Cu2InGaS4 [I-4]
functional: HSE06 + spin-orbit coupling
thermoelectric power of the undoped crystal parallel to the a axis at 900 K: -588 uV/K
Sc (undoped, 900 K): -545 uV/K

Ag2Sc2HfS6 [P-31m, trigonal]
functional: r2SCAN + spin-orbit coupling
remark: The undoped crystal's own electrons and holes change the coefficient by 10 μV/K or more up to 10¹⁸ per cm³ at 900 K, and the second set's often at heavier doping and lower temperature too. Those values hang on the gap, and on giving electrons and holes the same relaxation time. r2SCAN usually makes a gap too narrow. HSE06 gives these bands a gap of 1.82 eV
S_undoped(600 K): 118 uV/K
S_undoped(900 K): 108 uV/K

Pb2Te3 [C2/c, monoclinic]
functional: HSE06 + spin-orbit coupling
S (undoped, highest-σ direction, 300 K): 195 uV/K
S (undoped, highest-σ direction, 600 K): 129 uV/K
S (undoped, highest-σ direction, 900 K): 104 uV/K
300 K undoped thermopower along the axis of second-highest σ: -458 uV/K
600 K undoped thermopower along the axis of second-highest σ: -200 uV/K
900 K undoped thermopower along the axis of second-highest σ: -108 uV/K

PtGeSe [Pca21]
functional: r2SCAN + spin-orbit coupling
remark: The undoped crystal's own electrons and holes change the coefficient by 10 μV/K or more up to 10¹⁸ per cm³ at 600 K and up to 10¹⁹ at 900 K, and the second set's often at heavier doping and lower temperature too. Those values, of which some even have their sign reversed, hang on the gap, and on giving electrons and holes the same relaxation time. r2SCAN usually makes a gap too narrow. HSE06 gives these bands a gap of 0.86 eV
S_undoped(300 K): -303 uV/K
S_undoped(600 K): -154 uV/K
S_undoped(900 K): -111 uV/K

BiZnInS4 [Imma]
functional: r2SCAN + spin-orbit coupling
remark: The undoped crystal's own electrons and holes change the coefficient by 10 μV/K or more up to 10¹⁹ per cm³ at 900 K, and the second set's often at heavier doping and lower temperature too. Those values hang on the gap, and on giving electrons and holes the same relaxation time. r2SCAN usually makes a gap too narrow. HSE06 gives these bands a gap of 1.20 eV
S_undoped(600 K): -374 uV/K
S_undoped(900 K): -261 uV/K

SrLaAsTe [R3m, rhombohedral]
functional: HSE06 + spin-orbit coupling
S_undoped(600 K): -237 uV/K
S_undoped(900 K): -210 uV/K

Cu2SO4 (copper(I) sulfate) [Fddd, orthorhombic]
functional: r2SCAN + spin-orbit coupling
thermoelectric power of the undoped crystal parallel to the a axis at 900 K: -281 uV/K
Seebeck coefficient Sb of the undoped material at 900 K: -804 uV/K
Sc (undoped, 900 K): -600 uV/K

CaZn2N2 [P-3m1]
functional: r2SCAN + spin-orbit coupling
S_undoped(600 K): -597 uV/K
S_undoped(900 K): -387 uV/K